Computed values

CsTlV2O6 (C2/c) by r2SCAN with spin–orbit coupling -> SOC-induced valence-band spin splitting 0.00 meV, linear spin-splitting coefficient for holes 0.00 eV Å, conduction-band spin splitting 0.00 meV, spin-splitting coefficient α for conduction electrons 0.00 eV Å
SrLa3Fe4O12 (Pm) by r2SCAN+U -> EFG tensor eigenvalue Vzz for Sr -3.55 ×10²¹ V/m², (Vxx − Vyy)/Vzz at the Sr site 0.10, magnitude of the Sr quadrupole coupling constant 26.2 MHz, highest NQR transition frequency for Sr 4.36 MHz